| compound | space group | theory | energy above hull [meV/atom] | cohesive energy [eV/atom] | states at Fermi level [per eV per atom] | unenhanced Sommerfeld coefficient [mJ/(mol K²)] | density [g/cm³] |
|---|---|---|---|---|---|---|---|
| Zr3Ru4Ga | R-3m | r2SCAN | 0.0 | 6.32 | 0.45 | 8.48 | 9.50 |